First-principles data

Q: What does r2SCAN meta-GGA give for orthorhombic C1 Pd1 Zr2 [Cmcm]?
A: The absorption of a small sphere in water (400 to 700 nm) is 15 μm²/μm³ and the absorption of a small sphere in water (700 to 1350 nm) is 5.9 μm²/μm³.

Task: estimate the r2SCAN+U result for monoclinic Li1 Ni1 O12 P4 [Cc].
Answer: energy above hull 52 meV/atom and density 2.83 g/cm³

Q: What does r2SCAN+U shifted to the HSE06 gap give for orthorhombic Mn1 O9 P3 Tl1 [Pnma]?
A: The refractive index at long wavelengths is 1.64, the electronic permittivity is 2.68, the refractive index at 589 nm is 1.66, the birefringence at long wavelengths is 0.025, the birefringence at 589 nm is 0.026 and the Abbe number is 52.

Q: What does r2SCAN+rVV10, against HSE06's band edges give for interstitial beryllium in tetragonal Be1 Mg1 Te2 [I-42d]?
A: The defect's donor level, below the conduction-band bottom is 0.94 eV, the defect's acceptor level, above the valence-band top is 2.39 eV and the defect's deepest level, from the nearer band edge is 1.36 eV.